Computed values

We ran r2SCAN on a randomly mixed alloy of Cu0.5Mg0.5WO4 (P2/c) and found that its ΔH_mix is 7.9 meV per atom, its regular-solution interaction parameter is 0.190 eV per shared site, its net spin magnetic moment per atom is 0.00 μB per atom, its ρ_calc is 7.38 g cm⁻³ and its relative volume deviation from Vegard's law is -0.8 %.